At the PBEsol+DMFT level, a sheet of WMoS4 (Cmm2) (4 layers) shows a largest long-lived d-shell local moment in the paramagnetic state of 0.028 μB and a largest instantaneous d-shell moment m$_{inst}$ of 1.720 μB.

According to PBEsol+DMFT, tetragonal NbFe$_6$Ir (P4/mmm, tetragonal) has a largest long-lived d-shell local moment in the paramagnetic state of 2.098 μB and a largest instantaneous d-shell moment m$_{inst}$ of 2.521 μB.

At the PBEsol+DMFT level, P$_{\mathrm{O}}$ in spinel Ni$_2$GeO$_4$ (1 in 32) shows a largest long-lived d-shell local moment in the paramagnetic state of 1.880 μB and a largest instantaneous d-shell moment m$_{inst}$ of 1.913 μB.

According to PBEsol+DMFT, the orthorhombic Sc$_2$Co$_2$Si (100) surface (Immm, orthorhombic) (3.8 Å film) has a largest long-lived d-shell local moment in the paramagnetic state of 0.100 μB, a largest instantaneous d-shell moment m$_{inst}$ of 1.389 μB and a quasiparticle mass renormalisation of 1.116.

At the PBEsol+DMFT level, CoPt3 (Pm-3m) (+1.5% uniaxial strain along [110]) shows a largest long-lived d-shell local moment in the paramagnetic state of 1.764 μB and a largest instantaneous d-shell moment m$_{inst}$ of 1.978 μB.